AuCu2Al [P4/mmm] / EAM (force field) / shear modulus (Hill average) 34.05 GPa / Young's modulus (Hill average) 92.86 GPa / elastic constant C11 147.1 GPa / elastic constant C12 99.56 GPa / elastic constant C13 102.2 GPa / elastic constant C33 123.8 GPa
LaPt2Ni [P4/mmm] / PET-OMat-S (machine-learned potential) / shear modulus (Hill average) 49.05 GPa / Young's modulus (Hill average) 131.0 GPa / elastic constant C11 182.7 GPa / elastic constant C12 94.79 GPa / elastic constant C13 108.2 GPa / elastic constant C33 208.4 GPa
SrMgGe3 [Cmcm] / PET-MAD-S 1.6 (machine-learned potential) / shear modulus (Hill average) 19.60 GPa / Young's modulus (Hill average) 51.55 GPa / Poisson's ratio (Hill average) 0.315 / longitudinal speed of sound in a polycrystal 3.929 km/s / transverse speed of sound in a polycrystal 2.041 km/s / elastic Debye temperature 238.2 K
Sc4BiTe3 [I4/mmm] / PET-OMat-S (machine-learned potential) / shear modulus (Hill average) 25.65 GPa / Young's modulus (Hill average) 67.50 GPa / elastic constant C11 142.7 GPa / elastic constant C12 20.16 GPa / elastic constant C13 20.44 GPa / elastic constant C33 141.8 GPa